compound; symmetry; theory; result
AgCm2Cl8; C2/m; r2SCAN+rVV10; "nearest neighbours (Ag–Cl) 2.52 Å; nearest neighbours (Cm–Cl) 2.72 Å"
Rb4Sm3BiSe8; R-3m; r2SCAN+rVV10; "nearest neighbours (Sm–Se) 2.94 Å; nearest neighbours (Bi–Se) 2.96 Å; nearest neighbours (Rb–Se) 3.40 Å"
Mg3Pd12Cu; P4/mmm; r2SCAN; "nearest neighbours (Pd–Cu) 2.71 Å; nearest neighbours (Pd–Pd) 2.71 Å; nearest neighbours (Mg–Pd) 2.76 Å"
HfTi2Rh; Immm; r2SCAN; "nearest neighbours (Hf–Rh) 2.74 Å; nearest neighbours (Ti–Rh) 2.76 Å"
BaCmF5; C2/c; r2SCAN; "nearest neighbours (Cm–F) 2.34 Å; nearest neighbours (Ba–F) 2.70 Å"
BiZnF5; P21/c; r2SCAN; "nearest neighbours (Zn–F) 1.95 Å; nearest neighbours (Bi–F) 2.16 Å"
KAg2AmTe4; I4mm; r2SCAN+rVV10; "nearest neighbours (Ag–Te) 2.82 Å; nearest neighbours (Te–Te) 3.15 Å; nearest neighbours (Am–Te) 3.30 Å; nearest neighbours (K–Te) 3.47 Å"
BaV13O18; P1; r2SCAN+U; "nearest neighbours (V–O) 1.96 Å; nearest neighbours (Ba–O) 2.94 Å"
Mn2RhN; R-3m; r2SCAN; "nearest neighbours (Mn–N) 2.04 Å; nearest neighbours (Mn–Rh) 2.65 Å"
beta-KCeF4; -; r2SCAN+U; "nearest neighbours (Ce–F) 2.32 Å; nearest neighbours (K–F) 2.60 Å"
La2InSi; Amm2; r2SCAN; "nearest neighbours (In–Si) 2.75 Å; nearest neighbours (La–Si) 3.27 Å"
K3PmCl6; P2_1/c; r2SCAN+rVV10; "nearest neighbours (Pm–Cl) 2.71 Å; nearest neighbours (K–Cl) 3.02 Å"
LaFe12O19 (lanthanum hexaferrite); Cmcm; r2SCAN+U; "nearest neighbours (Fe–O) 1.87 Å; nearest neighbours (La–O) 2.59 Å"
Sr2Ni3CuGe2; P3m1; r2SCAN; "nearest neighbours (Ni–Ge) 2.38 Å; nearest neighbours (Cu–Ge) 2.44 Å; nearest neighbours (Sr–Ni) 2.91 Å"
ZnWN2; P6_3/mmc; r2SCAN; "nearest neighbours (W–N) 2.12 Å; nearest neighbours (Zn–N) 2.18 Å"
Y2Zn3Sn; Pmm2; r2SCAN; "nearest neighbours (Zn–Zn) 2.47 Å; nearest neighbours (Zn–Sn) 2.66 Å; nearest neighbours (Y–Zn) 3.03 Å"
C18H18Cu3N18Na2O6; P-1; r2SCAN+rVV10; "nearest neighbours (C–H) 1.08 Å; nearest neighbours (N–N) 1.15 Å; nearest neighbours (C–O) 1.25 Å; nearest neighbours (C–C) 1.37 Å; nearest neighbours (Cu–O) 1.88 Å; nearest neighbours (Cu–N) 1.93 Å"
PbBi2RuO8; P2/m; r2SCAN; "nearest neighbours (Ru–O) 1.77 Å; nearest neighbours (Bi–O) 2.16 Å; nearest neighbours (Pb–O) 2.20 Å"
Hf2Rh3; C2/m; r2SCAN; nearest neighbours (Hf–Rh) 2.65 Å
Li2BaCd2Ge2; R-3m; r2SCAN; "nearest neighbours (Cd–Ge) 2.70 Å; nearest neighbours (Li–Ge) 2.74 Å; nearest neighbours (Ba–Ge) 3.48 Å"
CsLuGeS3; P2_1/m; r2SCAN+rVV10; "nearest neighbours (Ge–S) 2.30 Å; nearest neighbours (Lu–S) 2.63 Å; nearest neighbours (Cs–S) 3.47 Å"
Rb2CmTe3O12; C2/m; r2SCAN; "nearest neighbours (Te–O) 1.87 Å; nearest neighbours (Cm–O) 2.15 Å; nearest neighbours (Rb–O) 3.09 Å"
Cs2PdI2Cl4; I4/mmm; r2SCAN+rVV10; "nearest neighbours (Pd–Cl) 2.32 Å; nearest neighbours (I–I) 2.84 Å; nearest neighbours (Cs–Cl) 3.65 Å"
CaCu4Si2; Cmmm; r2SCAN; "nearest neighbours (Cu–Si) 2.34 Å; nearest neighbours (Ca–Si) 3.11 Å"